{"compound": "TiLa₂SrO₆", "space_group": "C2/m", "method": "MACE-MPA-0 (machine-learned potential)", "formation energy [eV/atom]": -3.34}
{"compound": "PrLa₃K₄S₈", "space_group": "R3̄m", "method": "r2SCAN+rVV10", "electron effective mass [m_e]": 0.74}
{"compound": "Sr2H3I", "space_group": "P-3m1", "system": "at 300 K", "method": "r2SCAN", "frequency below which heat is carried (50%) [cm-1]": 57, "frequency below which heat is carried (90%) [cm-1]": 115}
{"compound": "AuS", "space_group": "C2/m", "method": "r2SCAN+rVV10", "theoretical least direct gap with spin-orbit coupling [eV]": 1.32}